With r2SCAN meta-GGA, we obtain for Au3Sn3BiSb2 (P1) an average distance from Bi to its 4 nearest neighbors of 2.971 Å.